14H-silicon carbide; r2SCAN; refractive index n_⊥ for polarisation normal to c 2.557; index of refraction for c-polarized light 2.592; vs observed: SiC (6H, P63mc): refractive index 2.69 (at 589 nm, along c); SiC (phase not stated): refractive index 2.68 (at 496 nm, in the basal plane)